Computed values

Q: What does r2SCAN with HSE06 band edges give for a V_Sb center in Ga8SbAs7 (space group F-43m) (in the growth limit that most favours this defect)?
A: The formation energy with Fermi level in mid gap is 2.30 eV.

Q: What does r2SCAN+rVV10 give for Pd(001)/anatase-structured TiO2(101)?
A: The spacing is 1.75 Å.

Task: estimate the r2SCAN with HSE06 band edges result for a Ge_i center in GeSiS4 (space group I-4) (in the growth limit that most favours this defect) (remark: further charges may be stable).
Answer: formation energy with Fermi level in mid gap 1.93 eV

Task: estimate the r2SCAN result for Pb2CdNpO6 (space group P2_1/c).
Answer: energy above hull 3 meV/atom, cohesive energy 4.81 eV/atom, density 9.38 g/cm³ and formation energy with spin-orbit coupling -1.965 eV/atom

Q: What does PBEsol give for Zr2Te (space group P6_3/mmc)?
A: The density of states within about 0.2 eV of the Fermi level is 0.438 states/eV per atom, the shear modulus (Hill average) is 57.27 GPa, the Young's modulus (Hill average) is 144.6 GPa, the elastic constant C11 is 148.6 GPa, the elastic constant C12 is 56.60 GPa and the elastic constant C13 is 76.37 GPa.

Task: estimate the r2SCAN+rVV10 result for Fr2CuBrCl3 (space group I4mm).
Answer: states at the Fermi level 0.12 per eV per atom

Task: estimate the r2SCAN+rVV10 result for Au2SiTe3 (space group Cc).
Answer: field gradient Vzz (Si) -1.65 ×10²¹ V/m² and field gradient's asymmetry (Si) 0.85

Q: What does r2SCAN give for La3Ti2N6 (space group I4/mmm)?
A: The wavelength (dip in reflectance) is 480 nm and the reflectance (dip in reflectance) is 27 %.